Simulation summary

Formula  Symmetry  System  Theory  Remark  Result
O6TiZr2  P42/mnm  electrons as charge carriers  r2SCAN + spin-orbit coupling  -  maximum PF/τ at 300 K 26 ×10¹⁰ W/(m K² s); maximum PF/τ at 600 K 36 ×10¹⁰ W/(m K² s); maximum PF/τ at 900 K 34 ×10¹⁰ W/(m K² s)
S24Sb38Se14Te24 glass  -  -  r2SCAN+rVV10  a learned potential made the glass  harmonic cV at 100 K 0.194 J/g·K; harmonic cV at 150 K 0.224 J/g·K; harmonic cV at 200 K 0.238 J/g·K; harmonic cV at 250 K 0.245 J/g·K; harmonic cV at 300 K 0.250 J/g·K; harmonic cV at 400 K 0.254 J/g·K
MoO2Sn  P2/c  -  r2SCAN+U+rVV10  -  vibrational Helmholtz energy A_vib at 50 K 53 meV/atom; vibrational Helmholtz energy A_vib at 100 K 50 meV/atom; vibrational Helmholtz energy A_vib at 200 K 36 meV/atom; vibrational Helmholtz energy A_vib at 298 K 14 meV/atom; vibrational Helmholtz energy A_vib at 600 K -91 meV/atom; vibrational Helmholtz energy A_vib at 1000 K -289 meV/atom
Al3Co2Pt  P4/mmm  -  DFT-r2SCAN  -  lowest Γ-point phonon frequency excluding acoustic modes (imaginary reported as negative) 79.43 cm^-1